orthorhombic InGa4P2N2Sb (Imm2, no. 44) was studied in r2SCAN, where its mean N–neighbor distance (4 nearest neighbors) equals 2.081 Å.